DFT results

[r2SCAN] Rh3Ru3Ta2 (space group Pmmm, No. 47): shear modulus G = 149 GPa, modulus of elasticity = 382 GPa, Poisson's ratio ν = 0.28, ρ_calc = 14 g/cm^3, bulk modulus −V(∂P/∂V) = 292 GPa, universal elastic anisotropy (AU) = 0.87
[r²SCAN+rVV10] AsP2 (space group C2/m, No. 12): shear modulus G = 17.1 GPa, modulus of elasticity = 41.9 GPa, Poisson's ratio ν = 0.23, ρ_calc = 3.28 g/cm^3, bulk modulus −V(∂P/∂V) = 17.3 GPa, universal elastic anisotropy (AU) = 6.1
[r2SCAN] Pt3Ge2 (space group Cmcm): shear modulus G = 54 GPa, modulus of elasticity = 149 GPa
[r2SCAN] Pd8As2P (space group C2/m): shear modulus G = 28 GPa, modulus of elasticity = 79 GPa